Simulation summary

Formula	Symmetry	System	experimental value	Method	Remark	Result
a-Co<sub>86</sub>Hf<sub>14</sub>	-	-	-	DFT-r2SCAN	a learned potential made the glass; this method failed its lab check	lattice thermal conductivity κ<sub>L</sub> at 300 K 0.68 W/(m·K)
Rb<sub>2</sub>PaF<sub>7</sub>	C2/c, No. 15	-	-	DFT-r2SCAN	-	static ε<sub>r</sub> 10.8
TaPd<sub>5</sub>Cu<sub>2</sub>	I4/mmm, No. 139	-	-	DFT-r2SCAN	-	N_5d(E<sub>F</sub>) of Ta in states/(eV·Ta atom) 0.59; N_4d(E<sub>F</sub>) of Pd in states/(eV·Pd atom) 0.15; N_3d(E<sub>F</sub>) of Cu in states/(eV·Cu atom) 0.15
Au7InAl2	I4/mmm	-	-	DFT-r2SCAN	-	N_5d(E<sub>F</sub>) of Au in states/(eV·Au atom) 0.071; N_5s(E<sub>F</sub>) of In in states/(eV·In atom) 0.12; N_5p(E<sub>F</sub>) of In in states/(eV·In atom) 0.41; N_3p(E<sub>F</sub>) of Al in states/(eV·Al atom) 0.32
trigonal SiO<sub>2</sub>(01-11) with a rhombohedral NaTlO<sub>2</sub>(10-14) overlayer	-	-	-	r2SCAN+rVV10 with HSE06 band edges	-	valence band offset ΔE<sub>v</sub> (positive if lower in SiO<sub>2</sub>) 1.98 eV; conduction band offset ΔE<sub>c</sub> (positive if lower in SiO<sub>2</sub>) -4.05 eV
potassium tetrathioantimonate (K<sub>3</sub>SbS<sub>4</sub>)	I-43m, No. 217	Sb-121 Mossbauer data	-	r2SCAN+rVV10	-	isomeric shift of Sb referred to InSb 2.75 mm/s; Sb quadrupole coupling constant 0.00 mm/s
K<sub>9</sub>Hg<sub>5</sub>TlTe<sub>5</sub>	P1, No. 1	-	-	DFT-HSE06	-	theoretical band-gap energy 1.71 eV
barium cadmium tantalate (Ba<sub>3</sub>CdTa<sub>2</sub>O<sub>9</sub>)	P-3m1, No. 164	-	-	DFT-HSE06	-	theoretical minimum vertical band gap 5.312 eV
Cu<sub>4</sub>Zn<sub>2</sub>Ga<sub>3</sub>	C2/m, No. 12	-	-	DFT-r2SCAN	-	worst-axis resistivity scaling figure of merit ρ<sub>0</sub> × λ 13.6 ×10⁻¹⁶ Ω m²
CaTeO4	P2/c	-	-	DFT-PBEsol	-	harmonic average of the effective mass of holes over crystal directions 2.916 m_0; Voigt–Reuss–Hill shear modulus 48.36 GPa; Young's modulus (Voigt–Reuss–Hill average) 125.3 GPa; ν (Hill average) 0.296; speed of sound (longitudinal, polycrystalline) 5.843 km/s
Ca<sub>2</sub>Cu<sub>3</sub>AuGe<sub>4</sub>	P-4m2, No. 115	-	-	DFT-r2SCAN	-	optical reflectivity R at 450 nm 33 %; optical reflectivity R at 550 nm 56 %; optical reflectivity R at 633 nm 70 %; optical reflectivity R at 650 nm 71 %
Sc₂HgSe₄	Fd-3m	-	-	r2SCAN+rVV10	-	average net Bader charge per Hg atom 0.51 e; average net Bader charge per Sc atom 1.82 e; average net Bader charge per Se atom -1.03 e
AgCrHfS<sub>4</sub>	Cm, No. 8	-	-	DFT-r2SCAN	-	EFG tensor eigenvalue V<sub>zz</sub> for Ag -4.66 ×10²¹ V/m²; asymmetry parameter of the electric field gradient at Ag 0.21; EFG tensor eigenvalue V<sub>zz</sub> for Cr 1.14 ×10²¹ V/m²; asymmetry parameter of the electric field gradient at Cr 0.35; magnitude of C<sub>Q</sub>(Cr) 4.12 MHz; highest nuclear quadrupole resonance frequency of chromium 2.10 MHz
sodium tetrathiovanadate (Na<sub>3</sub>VS<sub>4</sub>)	P-42<sub>1</sub>c, No. 114	-	-	r2SCAN shifted to the HSE06 gap	-	refractive index perpendicular to the c axis at 589 nm 2.59; real part of the refractive index for E ∥ c at 589 nm 2.64
Cu<sub>3</sub>SbF<sub>12</sub>	Im-3m, No. 229	-	-	DFT-r2SCAN	-	largest sphere-integrated spin magnetic moment 0.87 μB
Fe<sub>3</sub>Rh<sub>12</sub>Al	P4/mmm, No. 123	-	-	DFT-r2SCAN	-	electronic DOS at the Fermi energy 0.87 per eV per atom
Ba3BiFe2O9	P-3m1	-	-	r2SCAN+U	-	Fe-projected spin moment magnitude from a calculation with spin-orbit coupling 3.77 μB
Ba<sub>2</sub>(BO<sub>3</sub>)Br	P-3m1, No. 164	vacant oxygen site (VO)	-	r2SCAN with HSE06 band edges	further charges may be stable	number of unpaired electrons (q = +2) 0.00; number of unpaired electrons (q = +1) 1; number of unpaired electrons (q = 0) 0.00
cubic Pd(111)/hexagonal AlN(11-20) interface	-	-	-	r2SCAN+rVV10	this method failed a lab check: work of separation	work of separation 2.66 J/m2
DyPdAl	Pnma	-	-	DFT-r2SCAN	-	volume per atom 19.6 A^3/atom
WMo<sub>2</sub>S<sub>6</sub>	P-6m2, No. 187	-	-	r2SCAN+rVV10	has imaginary modes	maximum imaginary frequency in the phonon spectrum (given as negative) -12 cm⁻¹; ω<sub>max</sub> 473 cm⁻¹
FePtSb2Te2	P21	-	-	DFT-r2SCAN	-	volume per atom 21.8 A^3/atom
(Sc<sub>0.75</sub>Lu<sub>0.25</sub>)<sub>2</sub>O<sub>3</sub>	Ia-3, No. 206	random solid solution	-	DFT-HSE06	-	theoretical band gap with SOC 5.55 eV
Sc2HfNi9	P63/mmc	-	-	DFT-r2SCAN	-	formation enthalpy -0.40 eV atom⁻¹
RuTaO4	I41md	-	-	DFT-r2SCAN	-	Ru 4d orbital occupancy per atom 6.2; centre of gravity of the occupied Ru 4d states with respect to the Fermi energy -2.80 eV; Ta 5d orbital occupancy per atom 2.4; centre of gravity of the occupied Ta 5d states with respect to the Fermi energy -5.85 eV; O 2p orbital occupancy per atom 4.9; centre of gravity of the occupied O 2p states with respect to the Fermi energy -5.03 eV
orthorhombic BaTiO<sub>3</sub>(010)/cubic GaN(110) interface	-	-	-	r2SCAN+rVV10	-	work of separation 1.28 J/m2; closest atomic contact across the interface 1.92 Å; interface dipole (ID) -1.37 eV
Si<sub>2</sub>Ge<sub>3</sub>C	Imm2, No. 44	(001) plane strained biaxially by -0.5%	-	DFT (LDA)	-	average DOS within approximately ±0.2 eV of the Fermi level 0.044 states/eV per atom
(H<sub>3</sub>O)Fe(H<sub>5</sub>O<sub>2</sub>)F<sub>5</sub>·2H<sub>2</sub>O	Pc, No. 7	-	-	r2SCAN+U+rVV10	-	energy above the convex hull 0.0 meV/atom; ρ<sub>calc</sub> 2.07 g/cc
TlYGeTe3	P21/m	-	-	r2SCAN+rVV10	-	energy above the convex hull 44 meV/atom; cohesive energy E<sub>c</sub> 3.85 eV atom⁻¹; ρ<sub>calc</sub> 6.14 g/cc; E<sub>form</sub> (SOC) -0.780 eV atom⁻¹
Fe<sub>2</sub>(C<sub>2</sub>O<sub>4</sub>)(HPO<sub>4</sub>)<sub>2</sub>·4H<sub>2</sub>O	P2<sub>1</sub>/c, No. 14	-	-	r2SCAN+U+rVV10	-	second-order elastic constant C<sub>11</sub> 55.2 GPa; second-order elastic constant C<sub>12</sub> 28.8 GPa; second-order elastic constant C<sub>13</sub> 18.5 GPa; second-order elastic constant C<sub>22</sub> 76.9 GPa; second-order elastic constant C<sub>23</sub> 32.5 GPa; second-order elastic constant C<sub>33</sub> 89.2 GPa
SiSSe	Ima2, No. 46	-	SiSSe (phase not stated): density 2.63 g/cm³ (orthorhombic, shock-synthesised)	HSE06+D3	-	length of lattice vector a 5.681 Å; b-axis length 10.47 Å; c-axis lattice parameter 5.716 Å; ρ<sub>calc</sub> 2.718 g/cc; nearest-neighbor distance averaged over all atoms 2.177 Å; shortest center-to-vertex distance in the Se coordination polyhedron 2.268 Å
Ba<sub>2</sub>SrTeO<sub>6</sub>	R-3, No. 148	holes	-	HSE06 + spin-orbit coupling	-	Seebeck coefficient (1e+18 cm⁻³ doping, 900 K) 881 μV K⁻¹; Seebeck coefficient (1e+19 cm⁻³ doping, 900 K) 683 μV K⁻¹; Seebeck coefficient (1e+20 cm⁻³ doping, 900 K) 484 μV K⁻¹; Seebeck coefficient (1e+21 cm⁻³ doping, 900 K) 287 μV K⁻¹